{"compound": "HfZr2Rh", "space_group": "#123", "method": "HISS", "lowest optical-branch frequency at the BZ center (negative for an imaginary mode) [cm⁻¹]": 104.0}
{"compound": "ordered Hg0.2Zn0.8Te", "space_group": "#119", "system": "external pressure of 4 GPa", "method": "HSE06", "lowest optical-branch frequency at the BZ center (negative for an imaginary mode) [cm⁻¹]": 22.73}
{"compound": "AlAsO4", "space_group": "#216", "expt.": "AlAsO4 (trigonal, P3121): refractive index 1.596 (at 589.6 nm)", "method": "PBEsol", "lowest optical-branch frequency at the BZ center (negative for an imaginary mode) [cm⁻¹]": -114.8, "average high-frequency dielectric constant": 2.130, "orientationally averaged refractive index in the long-wavelength limit": 1.459, "birefringence Δn (n_e − n_o)": 0.000}
{"compound": "RbK2TlBr4", "space_group": "#10", "method": "SevenNet-l3i5 (machine-learned potential)", "lowest optical-branch frequency at the BZ center (negative for an imaginary mode) [cm⁻¹]": 24.25}
{"compound": "CrMn2Pd", "space_group": "#225", "method": "PBEsol", "remark": "doubtful", "lowest optical-branch frequency at the BZ center (negative for an imaginary mode) [cm⁻¹]": 183.0}
{"compound": "In3AlNP3", "space_group": "Cm", "method": "r2SCAN", "lowest optical-branch frequency at the BZ center (negative for an imaginary mode) [cm⁻¹]": 59.25}
{"compound": "ordered Cs0.5K0.5InO", "space_group": "#8", "method": "HSE06", "lowest optical-branch frequency at the BZ center (negative for an imaginary mode) [cm⁻¹]": 49.97}
{"compound": "Sr3OS2", "space_group": "#164", "method": "SevenNet-l3i5 (machine-learned potential)", "lowest optical-branch frequency at the BZ center (negative for an imaginary mode) [cm⁻¹]": 74.95}
{"compound": "Sr3Al2As3P", "space_group": "C2", "system": "+2.4% uniaxial strain along [100]", "method": "PBEsol", "lowest optical-branch frequency at the BZ center (negative for an imaginary mode) [cm⁻¹]": 56.27}
{"compound": "VMnGa", "space_group": "#107", "system": "uniaxially strained by -1.5% along [001]", "method": "PBEsol", "lowest optical-branch frequency at the BZ center (negative for an imaginary mode) [cm⁻¹]": 186.3}
{"compound": "Sr2HfO4", "space_group": "#55", "system": "+1.5% isotropic strain within the (001) plane", "method": "PET-OMat-S (machine-learned potential)", "lowest optical-branch frequency at the BZ center (negative for an imaginary mode) [cm⁻¹]": 51.99}
{"compound": "Rb2K3LiO2Te", "space_group": "#25", "method": "SevenNet-0 (machine-learned potential)", "lowest optical-branch frequency at the BZ center (negative for an imaginary mode) [cm⁻¹]": 46.99}
{"compound": "Mg2Cd3ZnO6", "space_group": "C2", "method": "PBEsol", "lowest optical-branch frequency at the BZ center (negative for an imaginary mode) [cm⁻¹]": 53.76}
{"compound": "Rh2CuSn", "space_group": "#123", "method": "PBEsol", "lowest optical-branch frequency at the BZ center (negative for an imaginary mode) [cm⁻¹]": 72.14, "basal-plane resistivity due to electron-phonon scattering at 300 K [μΩ cm]": 14.14, "phonon-limited electrical resistivity ρ_c at 300 K [μΩ cm]": 12.34, "electron-phonon coupling parameter": 0.146, "electronic MFP λ_e (T = 300 K) [nm]": 16.02}
{"compound": "Mg2Pb3S5", "space_group": "R-3m", "method": "PBEsol", "lowest optical-branch frequency at the BZ center (negative for an imaginary mode) [cm⁻¹]": 39.42}
{"compound": "Au3Sn", "space_group": "Pmmn", "method": "HSE06", "lowest optical-branch frequency at the BZ center (negative for an imaginary mode) [cm⁻¹]": 23.52}
{"compound": "GaAl5SbAs5", "space_group": "#156", "system": "-3% isotropic strain within the (0001) plane", "method": "HSE06", "lowest optical-branch frequency at the BZ center (negative for an imaginary mode) [cm⁻¹]": 39.42}
{"compound": "Cs2SCl6", "space_group": "#225", "method": "PBEsol", "lowest optical-branch frequency at the BZ center (negative for an imaginary mode) [cm⁻¹]": 50.72, "average high-frequency dielectric constant": 3.547, "orientationally averaged refractive index in the long-wavelength limit": 1.883, "birefringence Δn (n_e − n_o)": 0.000}
{"compound": "LiRhSe2", "space_group": "P-3m1", "method": "PET-OMat-S (machine-learned potential)", "lowest optical-branch frequency at the BZ center (negative for an imaginary mode) [cm⁻¹]": 171.6, "mean phonon thermal conductivity κ_ph at a temperature of 300 K [W/(m K)]": 6.807, "lattice thermal conductivity perpendicular to the c axis at 300 K [W/(m K)]": 9.487, "phonon thermal conductivity along the c-axis at 300 K [W/(m K)]": 1.448, "average lattice thermal conductivity of the isotopically pure crystal at 300 K [W/(m K)]": 7.013}
{"compound": "RbKPdBr4", "space_group": "#47", "system": "[001], [100] shear strain component = +1.12%", "method": "r2SCAN", "lowest optical-branch frequency at the BZ center (negative for an imaginary mode) [cm⁻¹]": 50.55, "average high-frequency dielectric constant": 2.895, "orientationally averaged refractive index in the long-wavelength limit": 1.702}
{"compound": "PbSnSSe", "space_group": "#10", "system": "-1.5% axial strain along [100] at fixed cross-section", "method": "r2SCAN", "lowest optical-branch frequency at the BZ center (negative for an imaginary mode) [cm⁻¹]": -77.04}
{"compound": "Ir2CoCuAl4", "space_group": "C222", "method": "HSE06", "lowest optical-branch frequency at the BZ center (negative for an imaginary mode) [cm⁻¹]": -587.8}
{"compound": "YInI4", "space_group": "C2/m", "method": "vdW-DF3-opt1", "lowest optical-branch frequency at the BZ center (negative for an imaginary mode) [cm⁻¹]": 30.21}
{"compound": "Zr2AuAg", "space_group": "#65", "system": "with the lattice vectors of Zr2AuZn", "method": "HSE06", "lowest optical-branch frequency at the BZ center (negative for an imaginary mode) [cm⁻¹]": 85.90}